## CuIn3Sb2Te2 (P-4m2, No. 115)
r2SCAN+rVV10 results
unit cell volume (8 atoms): 257.9 Å³

## TiTaW2 (Imm2, No. 44)
DFT (r2SCAN) results
volume of the unit cell (Z = 2): 132.3 Å³

## CsAg7Bi8F32 (Cm, No. 8)
r2SCAN0 results
volume of the conventional unit cell (Z = 2): 1510 Å³

## In2Al2NAs3 (P-4m2, No. 115)
hybrid DFT (HSE06) results
unit cell volume: 176.0 Å³
number of atoms in the cell: 8
volume per atom: 21.99 Å³

## vacancy-ordered double perovskite Cs2PdCl6 (Fm-3m, No. 225)
DFT (PBE) results
cell volume V: 1179 Å³
number of formula units Z: 4

## Mo6AlGe (Pm-3, No. 200)
DFT (r2SCAN) results
cell volume (Z = 1): 120.5 Å³

## SrAgCoAs2 (P4/nmm, No. 129)
DFT (PBE) results
conventional cell volume: 194.7 Å³
number of atoms in the cell: 10
volume per atom: 19.47 Å³

## CaMg2P2 (I4/mmm)
DFT (r2SCAN) results
unit cell volume: 213.9 Å³
number of formula units Z: 2

## CuSbTeO6 (P-31c, No. 163)
DFT (r2SCAN) results
unit cell volume: 219.1 Å³
number of atoms in the cell: 18

## Cd2Bi (Fd-3m)
PET-OMat-S (machine-learned potential) results
unit cell volume: 626.1 Å³
number of atoms in the cell: 24

## Cd6LaSc (P4/mmm, No. 123)
DFT (r2SCAN) results
unit cell volume (8 atoms): 184.4 Å³
volume per atom: 23.06 Å³

## Ge6SSe2Te3 (C2/m, No. 12)
DFT (PBE) results
unit-cell volume: 585.6 Å³
number of atoms in the cell: 24